With RPBE, we obtain for the monoclinic O4Y2(1 1 -1) surface (C2/m) (remark: on (11−1), O next to Y, H to O) a dissociative chemisorption energy of H2O with fragments on neighbouring sites at the RPBE level of -0.46 eV.